Calculated properties

With HSE06+D3, we obtain for PoTe₂ [P3̄m1] a volume of 32.1 Å^3/atom.
Calculations on Ba₄Nb₆O₁₉ [I23] with DFT-HSE06 yield a calculated lowest direct bandgap of 2.54 eV and a bandgap calculated with spin–orbit coupling (SOC) of 2.52 eV.
With r2SCAN+rVV10, we obtain for a TiSi₂(001) [Fddd]/L21 Co₂FeAl(111) stack a work of separation per unit area of 4.12 J m-2, a minimum interfacial distance of 2.12 Å and a Φ(film) − Φ(substrate) of -0.229 eV.
Calculations on Ba₆Ge₂NF [P2₁/c] with r2SCAN+rVV10 yield an electric field gradient V_zz at Ge of 2.80 ×10²¹ V/m², a η_Q(Ge) of 0.82, a magnitude of the Ge quadrupole coupling constant of 13.3 MHz, a highest nuclear quadrupole resonance frequency of germanium of 2.08 MHz, an electric field gradient V_zz at N of 0.193 ×10²¹ V/m² and a η_Q(N) of 0.42.
With r2SCAN+rVV10, we obtain for CsTlI₄ [P2₁/c] an average on-site IFC (Cs) of 13 N/m, an average on-site IFC (Tl) of 118 N/m and an average on-site IFC (I) of 46 N/m.
Calculations on LaNi₂SnAs [P4/nmm] with DFT-r2SCAN yield an electric field gradient V_zz at As of -9.67 ×10²¹ V/m², a η_Q(As) of 0.00, a magnitude of the As quadrupole coupling constant of 72.7 MHz and a highest nuclear quadrupole resonance frequency of arsenic of 36.4 MHz.
With DFT-r2SCAN, we obtain for VFeIrZn [F4̄3m] a reflectance at 450 nm of 58 %, a reflectance at 550 nm of 58 %, a reflectance at 633 nm of 58 % and a reflectance at 650 nm of 58 %.
Calculations on Co₂NiAl₄ [R3̄m] with DFT-r2SCAN yield a magnitude of the Ni quadrupole coupling constant of 1.90 MHz and a highest nuclear quadrupole resonance frequency of nickel of 0.949 MHz.
With r2SCAN+SOC, we obtain for hole transport in MgIn₂SnO₆ [R3] a peak τ-scaled power factor σS²/τ at 300 K of 24 ×10¹⁰ W/(m K² s), a peak τ-scaled power factor σS²/τ at 600 K of 31 ×10¹⁰ W/(m K² s) and a peak τ-scaled power factor σS²/τ at 900 K of 31 ×10¹⁰ W/(m K² s).
Calculations on PbGe2SSeTe [I4mm] with revTPSS yield a formation energy of -0.28 eV per atom.
Calculations on Ra₃Ir₂H₁₂ [P3̄m1] with DFT-r2SCAN yield an occupation n_5d per Ir atom of 8.2, a barycentre of the filled part of the Ir 5d band referenced to the valence band edge E_v of -1.11 eV, an occupation n_1s per H atom of 1.4 and a barycentre of the filled part of the H 1s band referenced to the valence band edge E_v of -2.26 eV.
Calculations on Ca₅Si₂Sb [I4/mcm] with DFT-r2SCAN yield a shear modulus of 34.1 GPa, an E of 81.3 GPa, a Poisson's ratio σ of 0.19, a density ρ of 2.82 g cm⁻³, a bulk modulus B of 43.3 GPa and a universal anisotropy of 0.18.